Li2FePuO6 (R3) by r²SCAN+U → electron DOS mass mde 1.6 m_0, effective density of states at the conduction band edge at 300 K 5.1e+19 cm^-3, energy difference from the first conduction band to the next with the same spin 0.30 eV, energy offset to the CBM of the other spin channel 0.25 eV, hole effective mass mh* 3.4 m_0, hole density-of-states effective mass 5.4 m_0
RbLaSe2 (P63/mmc) by r²SCAN+rVV10 → electron DOS mass mde 1.6 m_0, effective density of states at the conduction band edge at 300 K 4.9e+19 cm^-3, CB1–CB2 separation 0.22 eV, hole effective mass mh* 1.7 m_0, hole density-of-states effective mass 7.7 m_0, NV (300 K) 5.3e+20 cm^-3
RbMoCl6 (Cm) by r²SCAN+U+rVV10 → electron DOS mass mde 6.9 m_0, effective density of states at the conduction band edge at 300 K 4.6e+20 cm^-3, energy difference from the first conduction band to the next with the same spin 0.01 eV, hole effective mass mh* 15 m_0, hole density-of-states effective mass 13 m_0, NV (300 K) 1.1e+21 cm^-3
LiFe(SeO4)Cl (P21/m) by r²SCAN+U → electron DOS mass mde 0.68 m_0, effective density of states at the conduction band edge at 300 K 1.4e+19 cm^-3, energy difference from the first conduction band to the next with the same spin 0.43 eV, hole density-of-states effective mass 23 m_0, NV (300 K) 2.8e+21 cm^-3, E(VB) − E(VB−1) in the spin channel of the valence-band maximum 0.00 eV
Na3Cr3TiO8 (R-3m) by r²SCAN+U → electron DOS mass mde 6.7 m_0, effective density of states at the conduction band edge at 300 K 4.3e+20 cm^-3, energy difference from the first conduction band to the next with the same spin 0.00 eV, hole effective mass mh* 4.8 m_0, hole density-of-states effective mass 5.9 m_0, NV (300 K) 3.6e+20 cm^-3
Sr3Te2Se (Immm) by r²SCAN+rVV10 → electron DOS mass mde 0.86 m_0, effective density of states at the conduction band edge at 300 K 2e+19 cm^-3, CB1–CB2 separation 0.48 eV, hole effective mass mh* 0.56 m_0, hole density-of-states effective mass 0.61 m_0, NV (300 K) 1.2e+19 cm^-3
C10H14F6N2O4V2 (P-1) by r²SCAN+rVV10 → electron DOS mass mde 5.0 m_0, effective density of states at the conduction band edge at 300 K 2.8e+20 cm^-3, energy difference from the first conduction band to the next with the same spin 1.40 eV, energy offset to the CBM of the other spin channel 0.00 eV, hole density-of-states effective mass 14 m_0, NV (300 K) 1.3e+21 cm^-3
CsAsIF3 (C2/m) by r²SCAN → electron DOS mass mde 1.3 m_0, effective density of states at the conduction band edge at 300 K 3.8e+19 cm^-3, CB1–CB2 separation 0.21 eV, hole effective mass mh* 2.2 m_0, hole density-of-states effective mass 4.3 m_0, NV (300 K) 2.2e+20 cm^-3
CsCuCo2Cl8 (R-3) by r²SCAN+U+rVV10 → electron DOS mass mde 6.6 m_0, effective density of states at the conduction band edge at 300 K 4.2e+20 cm^-3, energy difference from the first conduction band to the next with the same spin 0.04 eV, energy offset to the CBM of the other spin channel 2.93 eV, hole effective mass mh* 3.9 m_0, hole density-of-states effective mass 4.6 m_0
NaTlGa2Te4 (I422) by r²SCAN+rVV10 → electron DOS mass mde 0.64 m_0, effective density of states at the conduction band edge at 300 K 1.3e+19 cm^-3, CB1–CB2 separation 1.35 eV, hole effective mass mh* 0.65 m_0, hole density-of-states effective mass 1.7 m_0, NV (300 K) 5.4e+19 cm^-3
Ba2BS6 (P21/c) by r²SCAN+rVV10 → electron DOS mass mde 5.8 m_0, effective density of states at the conduction band edge at 300 K 3.5e+20 cm^-3, CB1–CB2 separation 0.00 eV, hole effective mass mh* 5.6 m_0, hole density-of-states effective mass 7.2 m_0, NV (300 K) 4.9e+20 cm^-3
RbOsHBr6 (P1) by r²SCAN+rVV10 → electron DOS mass mde 15 m_0, effective density of states at the conduction band edge at 300 K 1.5e+21 cm^-3, energy difference from the first conduction band to the next with the same spin 0.07 eV, hole effective mass mh* 5.1 m_0, hole density-of-states effective mass 4.9 m_0, NV (300 K) 2.7e+20 cm^-3
RbAgThTe3 (Cmcm) by r²SCAN+rVV10 → electron DOS mass mde 1.0 m_0, effective density of states at the conduction band edge at 300 K 2.6e+19 cm^-3, CB1–CB2 separation 0.04 eV, hole effective mass mh* 0.66 m_0, hole density-of-states effective mass 0.98 m_0, NV (300 K) 2.4e+19 cm^-3
Rb2MnF5 (P4/mmm) by r²SCAN+U → electron DOS mass mde 23 m_0, effective density of states at the conduction band edge at 300 K 2.8e+21 cm^-3, energy difference from the first conduction band to the next with the same spin 1.89 eV, hole effective mass mh* 3.0 m_0, hole density-of-states effective mass 12 m_0, NV (300 K) 1.1e+21 cm^-3
VMo2Se2S4 (P3m1) by r²SCAN+rVV10 → electron DOS mass mde 3.1 m_0, effective density of states at the conduction band edge at 300 K 1.4e+20 cm^-3, energy difference from the first conduction band to the next with the same spin 1.15 eV, energy offset to the CBM of the other spin channel 0.47 eV, hole effective mass mh* 1.1 m_0, hole density-of-states effective mass 0.75 m_0
Na3Ca2YbBiSb2 (Amm2) by r²SCAN+rVV10 → electron DOS mass mde 0.42 m_0, effective density of states at the conduction band edge at 300 K 6.8e+18 cm^-3, CB1–CB2 separation 0.17 eV, hole density-of-states effective mass 30 m_0, NV (300 K) 4e+21 cm^-3, E(VB) − E(VB−1) 0.00 eV
BaSr2TiO5 (Immm) by r²SCAN → electron DOS mass mde 2.3 m_0, effective density of states at the conduction band edge at 300 K 8.5e+19 cm^-3, CB1–CB2 separation 0.05 eV, hole effective mass mh* 2.2 m_0, hole density-of-states effective mass 3.6 m_0, NV (300 K) 1.7e+20 cm^-3
KBa2NpS5 (Immm) by r²SCAN+rVV10 → electron DOS mass mde 5.8 m_0, effective density of states at the conduction band edge at 300 K 3.5e+20 cm^-3, energy difference from the first conduction band to the next with the same spin 0.07 eV, hole effective mass mh* 2.8 m_0, hole density-of-states effective mass 4.9 m_0, NV (300 K) 2.7e+20 cm^-3
Rb3SnBr6 (R-3) by r²SCAN+rVV10 → electron DOS mass mde 2.2 m_0, effective density of states at the conduction band edge at 300 K 8.4e+19 cm^-3, CB1–CB2 separation 3.24 eV, hole effective mass mh* 7.7 m_0, hole density-of-states effective mass 5.4 m_0, NV (300 K) 3.2e+20 cm^-3
RbCrP2O7 (P21/c) by r²SCAN+U → electron DOS mass mde 5.9 m_0, effective density of states at the conduction band edge at 300 K 3.6e+20 cm^-3, energy difference from the first conduction band to the next with the same spin 0.00 eV, hole effective mass mh* 9.0 m_0, hole density-of-states effective mass 13 m_0, NV (300 K) 1.2e+21 cm^-3
Na4PoSe (P4/mmm) by r²SCAN+rVV10 → electron DOS mass mde 0.22 m_0, effective density of states at the conduction band edge at 300 K 2.6e+18 cm^-3, CB1–CB2 separation 1.28 eV, hole effective mass mh* 1.1 m_0, hole density-of-states effective mass 6.5 m_0, NV (300 K) 4.1e+20 cm^-3
LiTl2AsBr6 (R-3) by r²SCAN+rVV10 → electron DOS mass mde 1.8 m_0, effective density of states at the conduction band edge at 300 K 5.9e+19 cm^-3, CB1–CB2 separation 0.59 eV, hole effective mass mh* 2.1 m_0, hole density-of-states effective mass 5.7 m_0, NV (300 K) 3.4e+20 cm^-3
CoGaAlO4 (P4122) by r²SCAN+U → electron DOS mass mde 0.36 m_0, effective density of states at the conduction band edge at 300 K 5.4e+18 cm^-3, energy difference from the first conduction band to the next with the same spin 0.61 eV, hole effective mass mh* 2.8 m_0, hole density-of-states effective mass 4.3 m_0, NV (300 K) 2.2e+20 cm^-3
C16H18Cl2N2O10Pd (P-1) by r²SCAN+rVV10 → electron DOS mass mde 5.0 m_0, effective density of states at the conduction band edge at 300 K 2.8e+20 cm^-3, CB1–CB2 separation 0.00 eV, hole effective mass mh* 4.5 m_0, hole density-of-states effective mass 6.3 m_0, NV (300 K) 4e+20 cm^-3
C12H12Cu2O4S4 (P21/c) by r²SCAN+rVV10 → electron DOS mass mde 5.8 m_0, effective density of states at the conduction band edge at 300 K 3.5e+20 cm^-3, CB1–CB2 separation 0.00 eV, hole effective mass mh* 25 m_0, hole density-of-states effective mass 15 m_0, NV (300 K) 1.4e+21 cm^-3
KBe2P3O10 (C2/c) by r²SCAN → electron DOS mass mde 0.56 m_0, effective density of states at the conduction band edge at 300 K 1e+19 cm^-3, CB1–CB2 separation 1.97 eV, hole effective mass mh* 24 m_0, hole density-of-states effective mass 18 m_0, NV (300 K) 1.9e+21 cm^-3
lanthanum pentaphosphide (P21/m) by r²SCAN → electron DOS mass mde 0.66 m_0, effective density of states at the conduction band edge at 300 K 1.4e+19 cm^-3, CB1–CB2 separation 0.67 eV, hole effective mass mh* 0.79 m_0, hole density-of-states effective mass 1.1 m_0, NV (300 K) 2.9e+19 cm^-3
Sr2CrSbO6 (I4/m) by r²SCAN+U → electron DOS mass mde 0.77 m_0, effective density of states at the conduction band edge at 300 K 1.7e+19 cm^-3, energy difference from the first conduction band to the next with the same spin 0.19 eV, hole effective mass mh* 4.2 m_0, hole density-of-states effective mass 4.1 m_0, NV (300 K) 2.1e+20 cm^-3
Na2BaU2O7 (I4/mmm) by r²SCAN+U → electron DOS mass mde 16 m_0, effective density of states at the conduction band edge at 300 K 1.6e+21 cm^-3, energy difference from the first conduction band to the next with the same spin 0.00 eV, hole density-of-states effective mass 37 m_0, NV (300 K) 5.6e+21 cm^-3, E(VB) − E(VB−1) in the spin channel of the valence-band maximum 0.00 eV
InTiSnCl6 (C2) by r²SCAN+U+rVV10 → electron DOS mass mde 8.6 m_0, effective density of states at the conduction band edge at 300 K 6.3e+20 cm^-3, energy difference from the first conduction band to the next with the same spin 0.01 eV, energy offset to the CBM of the other spin channel 0.58 eV, hole effective mass mh* 2.5 m_0, hole density-of-states effective mass 1.7 m_0
cubic perovskite barium zirconium sulfide by r²SCAN+rVV10 → electron DOS mass mde 1.1 m_0, effective density of states at the conduction band edge at 300 K 2.8e+19 cm^-3, CB1–CB2 separation 0.00 eV, hole effective mass mh* 0.92 m_0, hole density-of-states effective mass 2.7 m_0, NV (300 K) 1.1e+20 cm^-3
CsAgAlF6 (Pnma) by r²SCAN → electron DOS mass mde 6.8 m_0, effective density of states at the conduction band edge at 300 K 4.4e+20 cm^-3, energy difference from the first conduction band to the next with the same spin 0.00 eV, hole effective mass mh* 18 m_0, hole density-of-states effective mass 13 m_0, NV (300 K) 1.1e+21 cm^-3